Crystal; Symmetry; Functional; Result
CuAlBr4; C2; DFT-PBEsol; "volume of the conventional unit cell 343.7 Å³; number of atoms in the cell 12; volume per atom 28.64 Å³"
In4As2Se9; P31m, #157; r2SCAN+rVV10; "volume of the conventional unit cell 372.1 Å³; number of atoms in the cell 15"
manganese(II) perrhenate; C2/m, #12; r2SCAN+rVV10; "volume of the conventional unit cell 317.0 Å³; number of formula units Z 2"
6H-ZnS; P63mc; PET-MAD-S 1.6+D3(BJ) (machine-learned potential); "volume of the conventional unit cell 231.3 Å³; number of formula units Z 6"